When Al<sub>2</sub>Ga<sub>4</sub>P<sub>3</sub>As<sub>3</sub> [Pm] is calculated with GFN1-xTB (tight binding), the conventional cell volume is 271.3 Å³, the number of formula units Z is 1 and the volume per atom is 22.61 Å³.

When HfSnSe4 [P-3m1] is calculated with PBE+D3(BJ), the unit cell volume is 150.0 Å³ and the number of formula units Z is 1.

We ran LDA on Mg<sub>2</sub>GeZn<sub>2</sub>O<sub>5</sub> [R3m] and found that its unit cell volume (hexagonal axes) is 370.2 Å³ and its number of atoms in the cell is 30.

We ran r2SCAN+rVV10 on PbSi<sub>3</sub> [C2/m] and found that its unit cell volume (16 atoms) is 385.8 Å³ and its volume per atom is 24.11 Å³.

When Ra<sub>2</sub>P<sub>7</sub>I [P2<sub>1</sub>/m] is calculated with r2SCAN+rVV10, the volume of the unit cell (Z = 2) is 560.2 Å³.

When RhZnScO<sub>4</sub> [Imma] is calculated with PBEsol, the cell volume (28 atoms) is 312.7 Å³ and the volume per atom is 11.17 Å³.

We ran r2SCAN+rVV10 on ZnCuAgGeTe<sub>4</sub> [I-4] and found that its unit-cell volume is 454.7 Å³ and its number of atoms in the cell is 16.

When InCoAgPd<sub>3</sub> [P3m1] is calculated with LDA, the unit cell volume (6 atoms) is 88.52 Å³.

When BiK<sub>3</sub>O<sub>4</sub> [P-1] is calculated with r²SCAN, the unit cell volume is 303.0 Å³ and the number of formula units Z is 2.

We ran PBEsol on Sn<sub>3</sub>S<sub>2</sub>Se [Cmcm] and found that its cell volume V is 589.3 Å³ and its number of atoms in the cell is 24.

When CoZrSi [Pnma] is calculated with r²SCAN, the unit cell volume is 177.2 Å³, the number of formula units Z is 4 and the volume per atom is 14.77 Å³.

When Cr3Ni2 [P4/mmm] is calculated with PBEsol (remark: doubtful), the unit cell volume (10 atoms) is 113.4 Å³ and the volume per atom is 11.34 Å³.

When In<sub>2</sub>SiF<sub>8</sub> [C2/m] is calculated with r2SCAN+rVV10, the conventional cell volume (22 atoms) is 316.6 Å³.

We ran PBE on Ge<sub>3</sub>B<sub>4</sub>O<sub>12</sub> [R3] and found that its conventional cell volume (hexagonal axes) is 1692 Å³ and its number of formula units Z is 3.

When MoHfSi [P-62m] is calculated with r²SCAN, the unit cell volume (9 atoms) is 148.0 Å³ and the volume per atom is 16.44 Å³.

We ran LDA on Ni2PCl [P4mm] and found that its unit cell volume (Z = 1) is 59.95 Å³.

We ran r2SCAN+rVV10 on GaCsC<sub>9</sub>SbTe [Cm] and found that its cell volume V (52 atoms) is 987.5 Å³ and its volume per atom is 18.99 Å³.

We ran HSE06 on Ag<sub>3</sub>SbS<sub>4</sub> [I-42m] and found that its unit-cell volume (16 atoms) is 394.1 Å³.

When Mg<sub>7</sub>Pr<sub>4</sub>Ge<sub>6</sub> [C2/m] is calculated with r²SCAN, the conventional cell volume (Z = 2) is 789.5 Å³ and the volume per atom is 23.22 Å³.

When wurtzite ZnSe [P63mc] is calculated with PBEsol, the cell volume is 89.69 Å³ and the number of atoms in the cell is 4.

We ran r²SCAN on hydrophilite (CaCl<sub>2</sub>) and found that its cell volume (6 atoms) is 168.2 Å³.

When InMg<sub>2</sub>LiS<sub>4</sub> [P2/m] is calculated with r²SCAN, the unit cell volume (Z = 1) is 144.8 Å³.

When CuAu-I AlGaAs<sub>2</sub> is calculated with PET-MAD-S 1.6 (machine-learned potential), the cell volume V (4 atoms) is 91.53 Å³.

When Ba<sub>2</sub>NF [R-3m] is calculated with BLYP, the conventional cell volume (hexagonal axes, Z = 3) is 297.8 Å³ and the volume per atom is 24.81 Å³.